Computed values

When Ti6VZn5 (Cmmm) is calculated with r2SCAN, the occupation n_3d per Ti atom is 3.1, the centroid of the occupied Ti 3d PDOS (E_F = 0) is -1.41 eV, the occupation n_3d per V atom is 4.0, the centroid of the occupied V 3d PDOS (E_F = 0) is -1.55 eV, the occupation n_3d per Zn atom is 9.9 and the centroid of the occupied Zn 3d PDOS (E_F = 0) is -7.23 eV. When InScMn₂O₆ (#146) is calculated with r2SCAN+U, the occupation n_3d per Mn atom is 4.9, the occupied Mn 3d band center relative to the valence band maximum is -3.96 eV, the occupation n_3d per Sc atom is 1.2, the occupied Sc 3d band center relative to the valence band maximum is -4.17 eV, the occupation n_5s per In atom is 0.5 and the occupied In 5s band center relative to the valence band maximum is -6.34 eV. When K3Ce2PuSe6 (C2/m) is calculated with r2SCAN+rVV10, the occupation n_5f per Pu atom is 5.3, the occupied Pu 5f band center relative to the valence band maximum is -1.14 eV, the occupation n_4p per Se atom is 4.8 and the occupied Se 4p band center relative to the valence band maximum is -2.72 eV. When In₃RhY₂ (#25) is calculated with r2SCAN, the occupation n_4d per Y atom is 2.0, the centroid of the occupied Y 4d PDOS (E_F = 0) is -2.15 eV, the occupation n_4d per Rh atom is 8.4, the centroid of the occupied Rh 4d PDOS (E_F = 0) is -2.08 eV, the occupation n_5s per In atom is 1.1 and the centroid of the occupied In 5s PDOS (E_F = 0) is -6.10 eV. When RuIr (P-6m2) is calculated with r2SCAN, the occupation n_4d per Ru atom is 7.2, the centroid of the occupied Ru 4d PDOS (E_F = 0) is -3.44 eV, the occupation n_5d per Ir atom is 7.8 and the centroid of the occupied Ir 5d PDOS (E_F = 0) is -4.23 eV. When YSrSi₃ (#63) is calculated with r2SCAN, the occupation n_4d per Y atom is 2.2, the centroid of the occupied Y 4d PDOS (E_F = 0) is -2.06 eV, the occupation n_3p per Si atom is 3.2 and the centroid of the occupied Si 3p PDOS (E_F = 0) is -3.59 eV. When Sc₄BiTe₂Se (#10) is calculated with r2SCAN, the occupation n_5s per Te atom is 1.7, the centroid of the occupied Te 5s PDOS (E_F = 0) is -12.59 eV, the occupation n_5p per Te atom is 4.7, the centroid of the occupied Te 5p PDOS (E_F = 0) is -4.22 eV, the occupation n_4p per Se atom is 4.7 and the centroid of the occupied Se 4p PDOS (E_F = 0) is -5.32 eV. We ran r2SCAN on Al₃Pt₄Ti (#51) and found that its occupation n_3d per Ti atom is 2.8, its centroid of the occupied Ti 3d PDOS (E_F = 0) is -2.93 eV, its occupation n_5d per Pt atom is 9.0, its centroid of the occupied Pt 5d PDOS (E_F = 0) is -4.53 eV, its occupation n_3p per Al atom is 2.3 and its centroid of the occupied Al 3p PDOS (E_F = 0) is -4.99 eV. We ran r2SCAN+rVV10 on PdTeS (#156) and found that its occupation n_4d per Pd atom is 8.9, its centroid of the occupied Pd 4d PDOS (E_F = 0) is -3.95 eV, its occupation n_5s per Te atom is 1.9, its centroid of the occupied Te 5s PDOS (E_F = 0) is -11.77 eV, its occupation n_5p per Te atom is 3.8 and its centroid of the occupied Te 5p PDOS (E_F = 0) is -3.83 eV. When YN₅H₂₇B₃ (#173) is calculated with r2SCAN+rVV10, the occupation n_2p per N atom is 4.3, the occupied N 2p band center relative to the valence band maximum is -4.30 eV, the occupation n_1s per H atom is 0.7, the occupied H 1s band center relative to the valence band maximum is -3.46 eV, the occupation n_4d per Y atom is 1.2 and the occupied Y 4d band center relative to the valence band maximum is -2.05 eV. We ran r2SCAN on RhCeNaH₆ (#216) and found that its occupation n_5d per Ce atom is 1.8, its centroid of the occupied Ce 5d PDOS (E_F = 0) is -4.73 eV, its occupation n_4f per Ce atom is 1.3, its centroid of the occupied Ce 4f PDOS (E_F = 0) is -0.72 eV, its occupation n_4d per Rh atom is 8.2 and its centroid of the occupied Rh 4d PDOS (E_F = 0) is -4.65 eV. When CuPtNiTa (#119) is calculated with r2SCAN, the occupation n_5d per Ta atom is 4.1, the centroid of the occupied Ta 5d PDOS (E_F = 0) is -3.73 eV, the occupation n_3d per Ni atom is 8.8, the centroid of the occupied Ni 3d PDOS (E_F = 0) is -2.49 eV, the occupation n_5d per Pt atom is 8.9 and the centroid of the occupied Pt 5d PDOS (E_F = 0) is -4.91 eV. When Sn₄Pt₅Pd₄ (#87) is calculated with r2SCAN, the occupation n_5p per Sn atom is 2.5 and the centroid of the occupied Sn 5p PDOS (E_F = 0) is -4.57 eV. We ran r2SCAN on Zr3Co7Cu2 (R-3m) and found that its occupation n_4d per Zr atom is 3.2, its centroid of the occupied Zr 4d PDOS (E_F = 0) is -2.55 eV, its occupation n_3d per Co atom is 7.8, its centroid of the occupied Co 3d PDOS (E_F = 0) is -2.46 eV, its occupation n_3d per Cu atom is 9.7 and its centroid of the occupied Cu 3d PDOS (E_F = 0) is -3.68 eV. We ran r2SCAN+U on NpPbK₂Cl₈ (#10) and found that its occupation n_5f per Np atom is 3.8, its occupied Np 5f band center relative to the valence band maximum is -1.62 eV, its occupation n_3p per Cl atom is 5.5 and its occupied Cl 3p band center relative to the valence band maximum is -1.99 eV. We ran r2SCAN on Cs2SrPa2O7 (I4/mmm) and found that its occupation n_5p per Cs atom is 5.9, its occupied Cs 5p band center relative to the valence band maximum is -7.47 eV, its occupation n_6d per Pa atom is 1.7, its occupied Pa 6d band center relative to the valence band maximum is -3.01 eV, its occupation n_5f per Pa atom is 1.5 and its occupied Pa 5f band center relative to the valence band maximum is -1.69 eV. When AgCo3Pd2Se8 (R3m) is calculated with r2SCAN, the occupation n_4d per Ag atom is 9.7, the centroid of the occupied Ag 4d PDOS (E_F = 0) is -4.52 eV, the occupation n_3d per Co atom is 7.7, the centroid of the occupied Co 3d PDOS (E_F = 0) is -1.79 eV, the occupation n_4d per Pd atom is 9.0 and the centroid of the occupied Pd 4d PDOS (E_F = 0) is -3.18 eV. When Hf3NiZn2Al3 (P-62m) is calculated with r2SCAN, the occupation n_3p per Al atom is 2.7 and the centroid of the occupied Al 3p PDOS (E_F = 0) is -3.59 eV. When Cu₃NiBa₂Si₂ (#156) is calculated with r2SCAN, the occupation n_3p per Si atom is 3.8 and the centroid of the occupied Si 3p PDOS (E_F = 0) is -3.12 eV. We ran r2SCAN+U on Fe₂YSrO₆ (#31) and found that its occupation n_4d per Y atom is 1.1, its centroid of the occupied Y 4d PDOS (E_F = 0) is -3.49 eV, its occupation n_3d per Fe atom is 5.6, its centroid of the occupied Fe 3d PDOS (E_F = 0) is -6.23 eV, its occupation n_2p per O atom is 5.1 and its centroid of the occupied O 2p PDOS (E_F = 0) is -3.02 eV. We ran r2SCAN on Y3RuPt2In2Sn (Amm2) and found that its occupation n_5p per Sn atom is 2.8 and its centroid of the occupied Sn 5p PDOS (E_F = 0) is -2.97 eV. We ran r2SCAN on Pt₂BaGe (#62) and found that its occupation n_5p per Ba atom is 6.0, its centroid of the occupied Ba 5p PDOS (E_F = 0) is -13.53 eV, its occupation n_5d per Pt atom is 9.2, its centroid of the occupied Pt 5d PDOS (E_F = 0) is -3.19 eV, its occupation n_4s per Ge atom is 1.5 and its centroid of the occupied Ge 4s PDOS (E_F = 0) is -9.26 eV. We ran r2SCAN on ZnCuRh₂ (#123) and found that its occupation n_4d per Rh atom is 8.6, its centroid of the occupied Rh 4d PDOS (E_F = 0) is -2.19 eV, its occupation n_3d per Cu atom is 9.6, its centroid of the occupied Cu 3d PDOS (E_F = 0) is -2.76 eV, its occupation n_3d per Zn atom is 10 and its centroid of the occupied Zn 3d PDOS (E_F = 0) is -6.76 eV. When WNaRbS₄ (#11) is calculated with r2SCAN+rVV10, the occupation n_4p per Rb atom is 6.0, the occupied Rb 4p band center relative to the valence band maximum is -9.86 eV, the occupation n_5d per W atom is 4.6, the occupation n_3p per S atom is 4.6 and the occupied S 3p band center relative to the valence band maximum is -1.82 eV.